DFT results

triclinic C₂₂H₃₀N₂O₁₂ (P-1, triclinic) was studied in r2SCAN+rVV10, where its B/G ratio equals 2.29, its longitudinal speed of sound equals 4.56 km/s, its shear-wave speed c_s equals 2.39 km/s, its average sound velocity equals 2.67 km/s, its θ_Debye equals 393 K and its κ_min equals 1.3 W/m·K.
Within r2SCAN, Fe2CoSn3 (Cmmm) is found to have a real dielectric function ε_1(633 nm) of -5.1 and an imaginary dielectric function ε_2(633 nm) of 13.
Within r2SCAN+rVV10, orthorhombic Rb₂Ag₂TiSe₄ (rubidium silver titanium selenide) (C222, orthorhombic) is found to have an effective hole mass parallel to a of 0.48 m_e, a m_h* along c of 0.55 m_e and a b-axis hole effective mass of 39 m_e.
Bi2TeS2 (R-3m) was studied in r2SCAN+rVV10, where its shortest Bi–S distance equals 2.75 Å and its shortest Bi–Te distance equals 3.23 Å.
Within r2SCAN, Y2Zn5Al3 (P-4m2) is found to have a maximum ρλ over the transport axes of 16.6 ×10⁻¹⁶ Ω m².
trigonal S4 Ta3 Te2 (P3m1, trigonal) was studied in r2SCAN+rVV10, where its total spin mag. moment incl. SO coupling equals 1.13 μB per formula unit.
orthorhombic Br2 H6 Mg1 N2 (Pnma, orthorhombic) was studied in r2SCAN+rVV10, where its formation energy from the elements equals -0.84 eV per atom. In experiments on Br2 H6 Mg1 N2 (phase not stated), the formation enthalpy is -790 kJ/mol (single crystal).
rhombohedral ordered AlAs₀.₆Sb₀.₄ (R3m, rhombohedral) was studied in r2SCAN, where its harmonic mean of the directional hole effective masses equals 0.250 m_e.
Within r2SCAN, cubic Ni-Pd compound Ni₂Pd (Fd-3m, cubic) is found to have a reflection dip wavelength λ_dip of 620 nm and a reflectance at the dip minimum of 60 %.
tetragonal Ti-W-In compound Ti₅WIn₂ (I4/mmm, tetragonal) was studied in r2SCAN, where its G equals 61.1 GPa, its E-modulus equals 158 GPa, its Poisson ratio (ν) equals 0.29, its calculated density equals 7.63 g/cm^3, its incompressibility K equals 127 GPa and its universal elastic anisotropy index equals 0.29.
Within r2SCAN+U, Rb4U3PuO12 (C2/m) is found to have a formation energy relative to the convex hull of 29 meV per atom and a calculated density of 7.57 g/cm^3.
rock-salt calcium selenide was studied in r2SCAN+rVV10 shifted to the HSE06 gap, where its n(0) equals 2.24, its electronic dielectric constant equals 5.00, its refractive index n (λ = 589 nm) equals 2.34, its Abbe number V_d equals 16, its photon energy hν at the 1 per micron onset of direct absorption equals 4.01 eV and its theoretical offset of the absorption onset above the band gap equals 1.05 eV. When it is measured, the refractive index is 2.274 (B1, at 589 nm) and the electronic permittivity is 5.1 (rock-salt).